GaBi (gallium bismide) (Pm-3m) by DFT-PBE -> conventional cell volume (Z = 1) 51.97 Å³
CdHgS4Sn2 (P2/m) by DFT-PBEsol -> unit-cell volume 194.8 Å³, number of formula units Z 1